Computed values

Ca3Zn4Si2 (No. 12); r2SCAN meta-GGA; CIE L* 80; CIE a* 0.00; CIELAB b* 8; C* value in CIELAB color space 8
ordered Ti3Ga0.5Al0.5 (No. 187); r2SCAN meta-GGA; CIE L* 80; CIE a* 1; CIELAB b* 2; C* value in CIELAB color space 2
Sc4NiAu2Zn (No. 166); r2SCAN meta-GGA; CIE L* 69; CIE a* 2; CIELAB b* 2; C* value in CIELAB color space 3
BaMg10Al2 (No. 69); r2SCAN meta-GGA; CIE L* 91; CIE a* 0.00; CIELAB b* 0.00; C* value in CIELAB color space 0.00
AgCu3Ni4O12 (Im-3); r2SCAN+U; CIE L* 64; CIE a* 5; CIELAB b* 4; C* value in CIELAB color space 6
Ca2MgAu2 (P4/mbm); r2SCAN meta-GGA; CIE L* 90; CIE a* -3; CIELAB b* 7; C* value in CIELAB color space 8
Pd5PtSn4 (No. 71); r2SCAN meta-GGA; CIE L* 78; CIE a* -2; CIELAB b* 2; C* value in CIELAB color space 3
V4SiC2 (No. 63); r2SCAN meta-GGA; CIE L* 78; CIE a* 1; CIELAB b* 7; C* value in CIELAB color space 7
D03 FeCo3; r2SCAN meta-GGA; CIE L* 79; CIE a* -3; CIELAB b* 5
HfTiSnC (P63mc); r2SCAN meta-GGA; CIE L* 74; CIE a* 1; CIELAB b* -1; C* value in CIELAB color space 2
Ni2InAl (P63/mmc); r2SCAN meta-GGA; CIE L* 72; CIE a* -1; CIELAB b* -2; C* value in CIELAB color space 2
Ba2Au4Ga3Sb (No. 115); r2SCAN meta-GGA; CIE L* 83; CIE a* -1; CIELAB b* 3; C* value in CIELAB color space 3
LaPd2In2 (No. 11); r2SCAN meta-GGA; CIE L* 79; CIE a* -2; CIELAB b* 17; C* value in CIELAB color space 17
MgAg6In2 (No. 136); r2SCAN meta-GGA; CIE L* 88; CIE a* 1; CIELAB b* 0.00; C* value in CIELAB color space 1
Sc2Ni3Ru (No. 166); r2SCAN meta-GGA; CIE L* 83; CIE a* 2; CIELAB b* 3; C* value in CIELAB color space 3
BaAcPd2P2 (No. 164); r2SCAN meta-GGA; CIE L* 70; CIE a* -3; CIELAB b* 20; C* value in CIELAB color space 20
LaCuAu2 (No. 15); r2SCAN meta-GGA; CIE L* 75; CIE a* 2; CIELAB b* 5; C* value in CIELAB color space 5
Sc5Mg4 (P63/mcm); r2SCAN meta-GGA; CIE L* 78; CIE a* -2; CIELAB b* 6; C* value in CIELAB color space 6
FeAgGa (P4/nmm); r2SCAN meta-GGA; CIE L* 76; CIE a* 3; CIELAB b* 2; C* value in CIELAB color space 3
Sr2In5Sn (No. 107); r2SCAN meta-GGA; CIE L* 82; CIE a* 2; CIELAB b* -3; C* value in CIELAB color space 3
SrNiBN (No. 129); r2SCAN meta-GGA; CIE L* 70; CIE a* 0.00; CIELAB b* 7; C* value in CIELAB color space 7
SrPd2SnBi (No. 129); r2SCAN meta-GGA; CIE L* 80; CIE a* 1; CIELAB b* 29; C* value in CIELAB color space 29
Ca4ScSn3 (I4/mcm); r2SCAN meta-GGA; CIE L* 75; CIE a* -3; CIELAB b* 2; C* value in CIELAB color space 4
V3FeRu4 (R-3m); r2SCAN meta-GGA; CIE L* 82; CIE a* 1; CIELAB b* -2; C* value in CIELAB color space 2
MnRhGe (No. 189); r2SCAN meta-GGA; CIE L* 74; CIE a* 1; CIELAB b* -3; C* value in CIELAB color space 3
Zr3S4 (No. 65); r2SCAN meta-GGA; CIE L* 79; CIE a* -1; CIELAB b* 46; C* value in CIELAB color space 46
BaMg3Rh (No. 221); r2SCAN meta-GGA; CIE L* 72; CIE a* -3; CIELAB b* 0.00; C* value in CIELAB color space 3
TiTa2Mo6 (No. 162); r2SCAN meta-GGA; CIE L* 80; CIE a* 2; CIELAB b* -1; C* value in CIELAB color space 2
CaNiCN (No. 129); r2SCAN meta-GGA; CIE L* 64; CIE a* -1; CIELAB b* -1; C* value in CIELAB color space 1
Mg8Ga2Al (No. 71); r2SCAN meta-GGA; CIE L* 91; CIE a* -1; CIELAB b* -2; C* value in CIELAB color space 2
Ag2Au3Ge (No. 65); r2SCAN meta-GGA; CIE L* 87; CIE a* 1; CIELAB b* 7; C* value in CIELAB color space 7
D03 triiron aluminide; r2SCAN meta-GGA; CIE L* 80